| compound | space group | case | theory | remark | result | measured |
|---|---|---|---|---|---|---|
| hexagonal Hf<sub>3</sub>RhCu<sub>2</sub>Al<sub>3</sub> | P-62m, #189 | - | r2SCAN | - | unscreened Drude plasma frequency ħω_p 3.31 eV; lowest bare plasma energy over all polarisations 2.75 eV; lowest plasmon energy 15.93 eV; total solar absorptance of an opaque surface 46 %; visible transmittance T<sub>vis</sub> at a film thickness of 10 nm 28 %; width of the energy range where the principal components of Re ε differ in sign 0.00 eV | - |
| monoclinic ZrTi<sub>2</sub>NiSi<sub>4</sub> | Pm, #6 | - | LDA | - | N(E) within ~0.2 eV of E<sub>F</sub> 0.570 states/eV per atom | - |
| rhombohedral Ba<sub>3</sub>La<sub>4</sub>O<sub>9</sub> | R3, #146 | - | HSE06 | - | theoretical smallest direct band-gap energy E<sub>g</sub>,dir 4.38 eV; theoretical band gap with SOC 4.33 eV | - |
| tetragonal TaW<sub>2</sub>Mo<sub>5</sub> | I4/mmm, #139 | - | PET-OMat-S (machine-learned potential) | without LO-TO splitting | highest-frequency Γ mode without LO–TO splitting 258 1/cm | - |
| Sr2CaWO6 | P21/c | - | r2SCAN | - | highest polar longitudinal optical phonon frequency 729 1/cm | - |
| rhombohedral KTl<sub>2</sub>SbCl<sub>6</sub> | R3, #146 | - | r2SCAN | - | non-SOC r2SCAN band gap 3.38 eV | - |
| Ba3Ag2Ga4 | C2/m | - | r2SCAN | - | 4p-projected electron count per Ga site in the occupied bands 2.7; barycentre of the filled part of the Ga 4p band referenced to the Fermi energy -1.84 eV | - |
| orthorhombic NbOF<sub>3</sub> | Cmcm, #63 | S<sub>F</sub> defect, 8g site at (0.22, 0.29, 0.25) | r2SCAN+rVV10 with HSE06 band edges | further charges may be stable | number of unpaired electrons in the +3 charge state 0.00; number of unpaired electrons in the +2 charge state 1; number of unpaired electrons in the 0 charge state 1; number of unpaired electrons in the -1 charge state 0.00 | - |
| BaLa2PtO5 | P4/mbm | La vacancy | r2SCAN with HSE06 band edges | further charges may be stable | zero-phonon line energy E<sub>ZPL</sub> for capture of an electron by the defect with charge -2 2.84 eV; lattice relaxation energy for electron capture by the -2 charge state 0.64 eV; ⟨ħω⟩ (e⁻ capture, initial q = -2) 66 meV; lower limit of the Huang-Rhys parameter for electron capture at q = -2 9.7; classical electron capture barrier ΔE<sub>b</sub> (initial charge -2) 1.87 eV; peak emission energy E<sub>em</sub> for electron capture at charge -2 (if radiative) 2.19 eV | - |
| BiAcCs2S4 | P2/m, #10 | - | r2SCAN with spin–orbit coupling | - | spin splitting ΔE<sub>VB</sub> 0.00 meV; VB spin-splitting coefficient α 0.00 eV Å; conduction-band spin splitting 0.00 meV; spin-splitting parameter α of the conduction band 0.00 eV Å | - |
| monoclinic CaBi<sub>2</sub>O<sub>4</sub> | C2/c, #15 | - | HSE06 | - | theoretical E<sub>g</sub> 3.7 eV | - |
| trigonal As | P-3m1, #164 | - | r2SCAN+D3(BJ) | - | theoretical E<sub>g</sub> 0.0 eV | As (amorphous): band gap = 1.18 eV (300 K) |